Dy2Pt6Ga(001) surface (space group C2/m)
functional: r2SCAN
CH3 adsorption energy (r2SCAN): 1.14 eV